Calculated properties

ordered CdSe0.75S0.25 (space group Cm) by vdW-DF-cx (remark: doubtful: it includes the strain energy of another functional's geometry) => mixing energy relative to CdSe and CdS in the P63mc structure 4.476 meV atom⁻¹